Simulation summary

Cu1 Fe1 Ge1 Ni1 (Pmmm, #47) / DFT (r2SCAN) / computed Eg: 0.00 eV
K2NaRhF6 (Fm-3m) / DFT (PBEsol) / computed Eg: 1.95 eV